## AlN$_{5}$Sc$_{4}$ in C2/m, No. 12
DFT (LDA) results
unit-cell volume: 207.9 Å³
number of formula units Z: 2

## ClILi in P1, No. 1
DFT-HSE06 results
unit cell volume (Z = 2): 193.1 Å³

## HgTe$_{3}$Y$_{4}$ in Pm-3m, No. 221
r2SCAN+rVV10 results
unit-cell volume: 229.7 Å³
number of atoms in the cell: 8

## Ag$_{2}$CO$_{3}$ in P2$_{1}$/m, No. 11
SevenNet-l3i5+D3(BJ) (machine-learned potential) results
cell volume (Z = 2): 151.2 Å³

## BaLi$_{2}$Sb in P4/nmm, No. 129
DFT-r2SCAN results
unit cell volume (8 atoms): 254.8 Å³

## Au$_{2}$BiSi$_{3}$ in P2$_{1}$/m, No. 11
DFT-r2SCAN results
volume of the unit cell: 262.3 Å³
number of formula units Z: 2

## CoGa$_{10}$Y$_{3}$ in Pmmm, No. 47
DFT-PBE results
unit cell volume (Z = 1): 268.5 Å³
volume per atom: 19.18 Å³

## PdS$_{2}$Ti in C2/m, No. 12
r2SCAN+rVV10 results
volume of the unit cell: 2436 Å³
number of atoms in the cell: 144
volume per atom: 16.92 Å³

## HfZrNiS4 in Cm
DFT-HSE06 results
volume of the unit cell: 268.2 Å³
number of atoms in the cell: 14
volume per atom: 19.16 Å³

## Au$_{2}$BaGeSn in P4/nmm, No. 129
DFT-r2SCAN results
unit cell volume: 245.8 Å³
number of atoms in the cell: 10

## CuHfPdSn$_{2}$ in I-4m2, No. 119
DFT-PBEsol results
unit cell volume (10 atoms): 188.8 Å³

## S$_{2}$SeSn$_{6}$Te$_{3}$ in C2/m, No. 12
DFT-PBEsol results
conventional cell volume: 662.0 Å³
number of formula units Z: 2

## monoclinic Mn$_2$CdHgS$_3$Se in #6
DFT-PBEsol results
remark: not the ground state
unit cell volume: 189.1 Å³
number of atoms in the cell: 8

## diamond-cubic Ge
Tersoff (force field) results
unit cell volume (8 atoms): 181.0 Å³

## Ti2B in C2/m
mBEEF results
volume of the unit cell: 154.4 Å³
number of atoms in the cell: 12

## AgBaFSe in P4/nmm, No. 129
DFT (LDA) results
unit cell volume (8 atoms): 166.3 Å³

## CTeZr$_{3}$ in Cmcm, No. 63
DFT-r2SCAN results
unit cell volume: 377.2 Å³
number of atoms in the cell: 20

## GeSiTh in P-6m2, No. 187
DFT-r2SCAN results
conventional cell volume: 64.80 Å³
number of atoms in the cell: 3
volume per atom: 21.60 Å³

## Al$_{5}$CuTi$_{4}$ in P-6m2, No. 187
r2SCAN+SOC results
volume of the conventional unit cell: 158.6 Å³
number of formula units Z: 1

## Al$_{3}$AsGa$_{3}$Sb$_{5}$ in P3m1, No. 156
DFT-r2SCAN results
unit cell volume: 336.4 Å³
number of atoms in the cell: 12

## V2O5 in C2/m
PET-OMAD-S (machine-learned potential) results
volume of the conventional unit cell: 179.4 Å³
number of formula units Z: 2
volume per atom: 12.81 Å³

## HfSiO4 in Cmmm
DFT-r2SCAN results
volume of the conventional unit cell: 120.9 Å³
number of atoms in the cell: 12

## N$_{2}$PW$_{3}$ in R32, No. 155
DFT-r2SCAN results
volume of the conventional unit cell (hexagonal axes, 18 atoms): 214.8 Å³

## YV4Cu3O12 in Im-3
PET-OMat-S (machine-learned potential) results
unit cell volume: 406.6 Å³
number of formula units Z: 2